GFN1-xTB (tight binding) run on AgCuMgI₄ (Ama2) finished: volume of the conventional unit cell (Z = 4) = 975.3 Å³
GGA-PBEsol run on CdZnS2 (P3m1) finished: volume of the conventional unit cell = 175.5 Å³, number of formula units Z = 2
r²SCAN run on InPd₂Dy₅ (I4/mcm) finished: volume of the conventional unit cell (32 atoms) = 818.9 Å³
r²SCAN run on Ni₁₆Cr₆Si₇ G phase finished: volume of the conventional unit cell (116 atoms) = 1342 Å³
r²SCAN run on Ga₃IrLa₄ (Pmm2) finished: volume of the conventional unit cell (Z = 1) = 214.6 Å³, volume per atom = 26.83 Å³
r²SCAN+D4 run on Th₂CI₃ (Pbcn) finished: volume of the conventional unit cell = 863.3 Å³, number of formula units Z = 4
GGA-PBE run on AlCa₇ (Fm3̄m) finished: volume of the conventional unit cell (32 atoms) = 1195 Å³
MACE-MPA-0 (machine-learned potential) run on WTiAg₂S₆ (R3) finished: volume of the conventional unit cell (hexagonal axes) = 592.2 Å³, number of atoms in the cell = 30, volume per atom = 19.74 Å³